Simulation summary

SiO2 [P-1] by r2SCAN+rVV10 => volume of the unit cell 1013 Å³, number of atoms in the cell 60
V13S27 [P-1] by r2SCAN => volume of the unit cell 1542 Å³, number of atoms in the cell 80
C15 PrPt₂ by r2SCAN => volume of the unit cell 471.6 Å³, number of atoms in the cell 24, volume per atom 19.65 Å³
hcp Ti by r2SCAN+rVV10 => volume of the unit cell 34.41 Å³, number of atoms in the cell 2